Computed values

* tetragonal WOCl4 in I4: r²SCAN0 cell volume V (Z = 2) 306.6 Å³
* tetragonal AlPd3 in I4/mcm: BEEF-vdW unit-cell volume (16 atoms) 244.1 Å³
* hexagonal Ga6Y2Ca in P6/mmm: r²SCAN cell volume V (Z = 1) 192.6 Å³
* rhombohedral ZnBe3Po4 in R3m: r²SCAN cell volume (hexagonal axes, Z = 3) 644.6 Å³